DFT results

trilithium vanadate [#121]
functional: r²SCAN+U
unit cell volume (16 atoms): 167.8 Å³

Al1 Ca1 H1 Si1 [#156]
functional: rVV10
unit cell volume: 70.43 Å³
number of formula units Z: 1
volume per atom: 17.61 Å³

Cd6S3TeSe2 [P31m]
functional: vdW-DF-cx
unit cell volume: 337.5 Å³
number of formula units Z: 1

Al1 Ga1 In1 Sb3 [#156]
functional: PW91
unit cell volume: 195.4 Å³
number of atoms in the cell: 6

CoIn [Pm-3m]
functional: HSE06 hybrid DFT
remark: doubtful
unit cell volume (Z = 1): 34.40 Å³

B4 Ce1 Fe1 [#65]
functional: r2SCAN meta-GGA
unit cell volume: 241.2 Å³
number of formula units Z: 4

Ti2Mo2C3 [C2/m]
functional: r2SCAN meta-GGA
unit cell volume (Z = 2): 158.5 Å³

Mn2Fe2Ni [Cm]
functional: r2SCAN meta-GGA
unit cell volume (Z = 2): 102.3 Å³

Ga1 Ru1 Sr1 [#129]
functional: optB86b-vdW
unit cell volume: 139.7 Å³
number of formula units Z: 2
volume per atom: 23.28 Å³

yttrium orthoscandate [#31]
functional: MACE-MPA-0 (machine-learned potential)
unit cell volume: 240.4 Å³
number of atoms in the cell: 20

Ba1 Co1 Pu1 S3 [#63]
functional: r2SCAN meta-GGA
unit cell volume (Z = 4): 572.4 Å³

Li3AuSe2 [R-3c]
functional: MS-B86bl
unit cell volume (hexagonal axes, Z = 6): 728.6 Å³